Task: estimate the r²SCAN result for α-Ga4GeO8 (at 600 K).
Answer: κ_L,a 4.5 W/mK, κ_L along b 10 W/mK and lattice thermal conductivity along the c axis 5.7 W/mK

Q: What does r²SCAN give for TaCoPd [Cmcm]?
A: The imaginary part of the interband dielectric function at 0.5 eV is 30, the imaginary part of the interband dielectric function at 0.75 eV is 33, the imaginary part of the interband dielectric function at 1 eV is 27, the imaginary part of the interband dielectric function at 1.25 eV is 22, the imaginary part of the interband dielectric function at 1.5 eV is 24 and the imaginary part of the interband dielectric function at 2 eV is 27.

Q: What does r2SCAN with HSE06 band edges give for a phosphorus-for-aluminum substitution in wurtzite aluminum nitride [No. 186] (in the growth that favours it most)?
A: The ΔE_f(q = -4) with the Fermi energy at the VBM is 24.64 eV.

Q: What does r²SCAN give for VIr3 [No. 221]?
A: The imaginary part of the interband dielectric function at 0.5 eV is 51, the imaginary part of the interband dielectric function at 0.75 eV is 53, the imaginary part of the interband dielectric function at 1 eV is 65, the imaginary part of the interband dielectric function at 1.25 eV is 67, the imaginary part of the interband dielectric function at 1.5 eV is 62 and the imaginary part of the interband dielectric function at 2 eV is 43.